First-principles data

SbB3O6 (C2), at 600 K by r²SCAN => volumetric heat capacity at constant volume 3.03 MJ/(m³ K)
VSbO5 (C2/c), at 300 K by r²SCAN => volumetric heat capacity at constant volume 2.06 MJ/(m³ K), third-order force as a percentage of the second-order force for classical thermal displacements 15
Sr2CoNbO6 (Fm-3m), at 600 K by r2SCAN+U => volumetric heat capacity at constant volume 3.28 MJ/(m³ K)
Sm2Zn(SO4)2(TeO3)2 (P-1), at 300 K by r²SCAN => volumetric heat capacity at constant volume 2.10 MJ/(m³ K)
CaH2P2O7 (C2/c), at 600 K by r²SCAN => volumetric heat capacity at constant volume 2.72 MJ/(m³ K)